Calculated properties

PBE+D3(BJ) predicts that SnNbS4 (P3m1, No. 156) has a unit cell volume (Z = 1) of 123.8 Å³. HSEsol gives Ba2Cd2Sb3 (C2/m, No. 12) a unit cell volume (Z = 4) of 923.7 Å³. PET-MAD-S 1.6 (machine-learned potential) gives sodium metaniobate (Amm2, No. 38) a unit cell volume (Z = 2) of 124.5 Å³ and a volume per atom of 12.45 Å³. BEEF-vdW predicts that NiSe (R-3m) has a unit cell volume (hexagonal axes, Z = 6) of 230.0 Å³. r²SCAN+SOC gives TaW2 (Cmcm, No. 63) a volume of the conventional unit cell (Z = 4) of 197.9 Å³ and a volume per atom of 16.49 Å³. HSE06 gives Al4Sb3As (Pm-3m, No. 221) a cell volume V of 176.4 Å³ and a number of formula units Z of 1. r²SCAN+rVV10 predicts that Al2SnSi3O11 (P1) has a unit-cell volume of 224.1 Å³ and a number of atoms in the cell of 17. r²SCAN predicts that TiRuO3 (R-3m, No. 166) has a cell volume V (hexagonal axes) of 161.9 Å³ and a number of formula units Z of 3. rev-vdW-DF2 gives ZrSe3 (P21/m) a cell volume (Z = 2) of 190.8 Å³. r²SCAN gives β-Ge3N4 (P63/m) a unit cell volume (Z = 2) of 173.1 Å³. LAK predicts that SrMnO3 (R-3c) (remark: not the ground state) has a unit cell volume (hexagonal axes, Z = 6) of 341.8 Å³ and a volume per atom of 11.39 Å³. WC predicts that Tl2SiCl6 (Fm-3m) has a conventional cell volume (36 atoms) of 877.6 Å³. HSE06+D3 gives C5F3BrOS (P21/c) a unit-cell volume of 743.7 Å³, a number of atoms in the cell of 44 and a volume per atom of 16.90 Å³. PET-MAD-S 1.6 (machine-learned potential) predicts that CuAg3Cd2Ge2S4Se4 (C2, No. 5) has a cell volume (Z = 2) of 759.9 Å³. r²SCAN predicts that wadsleyite (dimagnesium silicate) (Imma, No. 74) has a unit cell volume of 537.6 Å³, a number of formula units Z of 8 and a volume per atom of 9.600 Å³. r²SCAN+rVV10 predicts that CsTe4 (Pbcm) has a volume of the conventional unit cell (80 atoms) of 3355 Å³. r²SCAN gives CsRbLi3I5 (Cm, No. 8) a unit-cell volume of 763.5 Å³ and a number of atoms in the cell of 20. r²SCAN gives CaSnN2 (R-3m, No. 166) a cell volume V (hexagonal axes, 12 atoms) of 156.7 Å³. r²SCAN predicts that ZnGeO2 (Pc) has a volume of the conventional unit cell (Z = 2) of 116.3 Å³ and a volume per atom of 14.54 Å³. PET-OMat-S (machine-learned potential) predicts that tantalum(IV) carbide (P-62m, No. 189) has a conventional cell volume of 73.52 Å³, a number of formula units Z of 3 and a volume per atom of 12.25 Å³. HSE06 gives KSrTaO4 (P3m1, No. 156) a volume of the unit cell (Z = 2) of 259.7 Å³. Stillinger-Weber (force field) gives CdHgZn3S5 (R3m, No. 160) a unit-cell volume (hexagonal axes) of 652.3 Å³ and a number of atoms in the cell of 30. r²SCAN predicts that V5CdC2 (Immm, No. 71) has a unit cell volume (Z = 2) of 190.8 Å³. r²SCAN gives LaRuZn (P-62m, No. 189) a cell volume V (Z = 3) of 180.2 Å³.